r2SCAN run on MgNiIn₄ in I4/mcm finished: absorptive part of the interband relative permittivity at 0.5 eV = 116, absorptive part of the interband relative permittivity at 0.75 eV = 61, absorptive part of the interband relative permittivity at 1 eV = 37, absorptive part of the interband relative permittivity at 1.25 eV = 39, absorptive part of the interband relative permittivity at 1.5 eV = 38, absorptive part of the interband relative permittivity at 2 eV = 36
r2SCAN run on Ca2Pt3Ga4Ge in P-4m2 finished: absorptive part of the interband relative permittivity at 3 eV = 7.5, absorptive part of the interband relative permittivity at 5 eV = 6.5
r2SCAN run on YCu5Ga2 in Immm finished: absorptive part of the interband relative permittivity at 0.5 eV = 104, absorptive part of the interband relative permittivity at 0.75 eV = 63, absorptive part of the interband relative permittivity at 1 eV = 37, absorptive part of the interband relative permittivity at 1.25 eV = 30, absorptive part of the interband relative permittivity at 1.5 eV = 18, absorptive part of the interband relative permittivity at 2 eV = 7.4
r2SCAN run on Sc₂Cu₃Ga₄ in Cmce finished: absorptive part of the interband relative permittivity at 0.5 eV = 120, absorptive part of the interband relative permittivity at 0.75 eV = 59, absorptive part of the interband relative permittivity at 1 eV = 39, absorptive part of the interband relative permittivity at 1.25 eV = 34, absorptive part of the interband relative permittivity at 1.5 eV = 23, absorptive part of the interband relative permittivity at 2 eV = 15
r2SCAN run on Sr₂NiRh₃Ga₄ in P-4m2 finished: absorptive part of the interband relative permittivity at 3 eV = 8.7, absorptive part of the interband relative permittivity at 5 eV = 3.7
r2SCAN run on Y5Sc3Se8 in R-3m finished: absorptive part of the interband relative permittivity at 3 eV = 1.1, absorptive part of the interband relative permittivity at 5 eV = 6.7
r2SCAN run on La₃Al₂Si₂ in C2/m finished: absorptive part of the interband relative permittivity at 3 eV = 15, absorptive part of the interband relative permittivity at 5 eV = 8.4
r2SCAN run on ZrGa₂Al in P4/mmm finished: absorptive part of the interband relative permittivity at 3 eV = 19, absorptive part of the interband relative permittivity at 5 eV = 13
r2SCAN run on LaPt₃Cu₂ in P6/mmm finished: absorptive part of the interband relative permittivity at 0.5 eV = 23, absorptive part of the interband relative permittivity at 0.75 eV = 24, absorptive part of the interband relative permittivity at 1 eV = 32, absorptive part of the interband relative permittivity at 1.25 eV = 41, absorptive part of the interband relative permittivity at 1.5 eV = 32, absorptive part of the interband relative permittivity at 2 eV = 24
r2SCAN+rVV10 run on LaYTe6 in Amm2 finished: absorptive part of the interband relative permittivity at 3 eV = 6.4, absorptive part of the interband relative permittivity at 5 eV = 9.2
r2SCAN run on Y₂Pd₃AuGa₄ in P-4m2 finished: absorptive part of the interband relative permittivity at 3 eV = 5.6, absorptive part of the interband relative permittivity at 5 eV = 6.8
r2SCAN run on In₂Ta₃S₆ in R32 finished: absorptive part of the interband relative permittivity at 3 eV = 9.6, absorptive part of the interband relative permittivity at 5 eV = 10
r2SCAN run on YHf3 in P63/mmc finished: absorptive part of the interband relative permittivity at 3 eV = 16, absorptive part of the interband relative permittivity at 5 eV = 5.3
r2SCAN run on TiTaCrRh in F-43m finished: absorptive part of the interband relative permittivity at 3 eV = 19, absorptive part of the interband relative permittivity at 5 eV = 14
r2SCAN run on Sc₆AsP₂Te₃ in C2/m finished: absorptive part of the interband relative permittivity at 0.5 eV = 3.4, absorptive part of the interband relative permittivity at 0.75 eV = 3.8, absorptive part of the interband relative permittivity at 1 eV = 2.3, absorptive part of the interband relative permittivity at 1.25 eV = 4.0, absorptive part of the interband relative permittivity at 1.5 eV = 7.9, absorptive part of the interband relative permittivity at 2 eV = 9.0
r2SCAN run on Ba₃In₂Al₃ in P6₃/mmc finished: absorptive part of the interband relative permittivity at 3 eV = 14, absorptive part of the interband relative permittivity at 5 eV = 4.2
r2SCAN run on SrMg₃Au in P2₁/m finished: absorptive part of the interband relative permittivity at 3 eV = 5.1, absorptive part of the interband relative permittivity at 5 eV = 2.0
r2SCAN run on YMgAu2 in P4/mmm finished: absorptive part of the interband relative permittivity at 3 eV = 7.3, absorptive part of the interband relative permittivity at 5 eV = 7.9
r2SCAN+rVV10 run on MnTeS in P3m1 finished: absorptive part of the interband relative permittivity at 0.5 eV = 16, absorptive part of the interband relative permittivity at 0.75 eV = 15, absorptive part of the interband relative permittivity at 1 eV = 16, absorptive part of the interband relative permittivity at 1.25 eV = 18, absorptive part of the interband relative permittivity at 1.5 eV = 13, absorptive part of the interband relative permittivity at 2 eV = 16
r2SCAN+rVV10 run on Y4BiSe3 in Cmmm finished: absorptive part of the interband relative permittivity at 0.5 eV = 53, absorptive part of the interband relative permittivity at 0.75 eV = 27, absorptive part of the interband relative permittivity at 1 eV = 18, absorptive part of the interband relative permittivity at 1.25 eV = 11, absorptive part of the interband relative permittivity at 1.5 eV = 6.3, absorptive part of the interband relative permittivity at 2 eV = 5.6
r2SCAN run on CoPtGa₂ in P4/mmm finished: absorptive part of the interband relative permittivity at 3 eV = 11, absorptive part of the interband relative permittivity at 5 eV = 8.6
r2SCAN run on LiScGe in P-62m finished: absorptive part of the interband relative permittivity at 0.5 eV = 10, absorptive part of the interband relative permittivity at 0.75 eV = 9.4, absorptive part of the interband relative permittivity at 1 eV = 16, absorptive part of the interband relative permittivity at 1.25 eV = 21, absorptive part of the interband relative permittivity at 1.5 eV = 21, absorptive part of the interband relative permittivity at 2 eV = 25
r2SCAN run on Fe2AlSi in Fm-3m finished: absorptive part of the interband relative permittivity at 3 eV = 12, absorptive part of the interband relative permittivity at 5 eV = 7.3
r2SCAN run on ZrNi15Ge4 in P4/mmm finished: absorptive part of the interband relative permittivity at 3 eV = 13, absorptive part of the interband relative permittivity at 5 eV = 8.6
r2SCAN run on Cu₄Zn in C2/m finished: absorptive part of the interband relative permittivity at 3 eV = 5.8, absorptive part of the interband relative permittivity at 5 eV = 6.4
r2SCAN+rVV10 run on Ba₂Zn₂Bi₃ in Cmcm finished: absorptive part of the interband relative permittivity at 3 eV = 15, absorptive part of the interband relative permittivity at 5 eV = 6.2
r2SCAN run on Y₂PdPt in Pmn2₁ finished: absorptive part of the interband relative permittivity at 3 eV = 11, absorptive part of the interband relative permittivity at 5 eV = 7.4
r2SCAN+rVV10 run on BaYPdSe₃ in P2₁/m finished: absorptive part of the interband relative permittivity at 0.5 eV = 5.5, absorptive part of the interband relative permittivity at 0.75 eV = 2.8, absorptive part of the interband relative permittivity at 1 eV = 1.4, absorptive part of the interband relative permittivity at 1.25 eV = 1.7, absorptive part of the interband relative permittivity at 1.5 eV = 2.4, absorptive part of the interband relative permittivity at 2 eV = 2.7
r2SCAN run on Y₄Pt₃Cu in Pmm2 finished: absorptive part of the interband relative permittivity at 0.5 eV = 49, absorptive part of the interband relative permittivity at 0.75 eV = 43, absorptive part of the interband relative permittivity at 1 eV = 33, absorptive part of the interband relative permittivity at 1.25 eV = 27, absorptive part of the interband relative permittivity at 1.5 eV = 18, absorptive part of the interband relative permittivity at 2 eV = 9.6
r2SCAN run on Pd₃Ag₂Au₃ in Immm finished: absorptive part of the interband relative permittivity at 0.5 eV = 45, absorptive part of the interband relative permittivity at 0.75 eV = 46, absorptive part of the interband relative permittivity at 1 eV = 37, absorptive part of the interband relative permittivity at 1.25 eV = 24, absorptive part of the interband relative permittivity at 1.5 eV = 20, absorptive part of the interband relative permittivity at 2 eV = 15
r2SCAN run on RhPtIn4 in P4/mmm finished: absorptive part of the interband relative permittivity at 3 eV = 13, absorptive part of the interband relative permittivity at 5 eV = 4.8
r2SCAN+rVV10 run on Na₂Sn₃Te₆ in C2/m finished: absorptive part of the interband relative permittivity at 3 eV = 9.3, absorptive part of the interband relative permittivity at 5 eV = 9.3